Computed values

Ti4Se5S (C2/m) by r²SCAN -> real part of the dielectric constant at a wavelength of 633 nm -0.56, imaginary part of the relative permittivity at 633 nm 13
C4 La2 Ni1 (Ibam, no. 72) by r²SCAN -> real part of the dielectric constant at a wavelength of 633 nm 4.0, imaginary part of the relative permittivity at 633 nm 12
Ca2 Ga5 Pd5 (Pmmm, no. 47) by r²SCAN -> real part of the dielectric constant at a wavelength of 633 nm -9.0, imaginary part of the relative permittivity at 633 nm 9.9
Ag3 La2 Pt1 (Pmm2, no. 25) by r²SCAN -> real part of the dielectric constant at a wavelength of 633 nm -3.6, imaginary part of the relative permittivity at 633 nm 9.9
Ca4 N2 Sn3 Sr3 (Cmmm, no. 65) by r²SCAN -> real part of the dielectric constant at a wavelength of 633 nm 11, imaginary part of the relative permittivity at 633 nm 14
Sr2Zn4Ga (P21/m) by r²SCAN -> real part of the dielectric constant at a wavelength of 633 nm -5.8, imaginary part of the relative permittivity at 633 nm 18
Mg2 Pt5 Sb1 (Pbam, no. 55) by r²SCAN -> real part of the dielectric constant at a wavelength of 633 nm -11, imaginary part of the relative permittivity at 633 nm 36
Ba2IrCuGa6 (R-3m) by r²SCAN -> real part of the dielectric constant at a wavelength of 633 nm 4.2, imaginary part of the relative permittivity at 633 nm 21
Ac2 Mn1 O6 Sc1 (P4/mmm, no. 123) by r²SCAN+U -> real part of the dielectric constant at a wavelength of 633 nm 3.4, imaginary part of the relative permittivity at 633 nm 0.31
Co1 Ir1 (P-6m2, no. 187) by r²SCAN -> real part of the dielectric constant at a wavelength of 633 nm -9.0, imaginary part of the relative permittivity at 633 nm 41
MgAlGe (Pnma) by r²SCAN -> real part of the dielectric constant at a wavelength of 633 nm -0.76, imaginary part of the relative permittivity at 633 nm 23
Ir1 Ni3 Y4 (Pmm2, no. 25) by r²SCAN -> real part of the dielectric constant at a wavelength of 633 nm -4.3, imaginary part of the relative permittivity at 633 nm 23